- Al3N2As (space group P3m1), neutral nitrogen vacancy (site 3 of 4), periodic cell with 36 atoms: r2SCAN meta-GGA avg. 1NN radial relaxation around the defect (+ outward, − inward) 0.035 Å, largest displacement magnitude among host-lattice atoms 0.232 Å
- Ir7Y4Ge6 (space group Im-3m), neutral antisite yttrium on the iridium sublattice (4-fold site), periodic cell with 34 atoms: r2SCAN meta-GGA avg. 1NN radial relaxation around the defect (+ outward, − inward) 0.191 Å, largest displacement magnitude among host-lattice atoms 0.191 Å
- Ga4AgAu3Y2 (space group P-4m2), neutral gold vacancy (5-fold site), periodic cell with 30 atoms: r2SCAN meta-GGA avg. 1NN radial relaxation around the defect (+ outward, − inward) -0.340 Å, largest displacement magnitude among host-lattice atoms 0.360 Å
- MoHfO4 (space group Cmmm), neutral molybdenum vacancy, periodic cell with 24 atoms: r2SCAN meta-GGA avg. 1NN radial relaxation around the defect (+ outward, − inward) 0.240 Å, largest displacement magnitude among host-lattice atoms 0.374 Å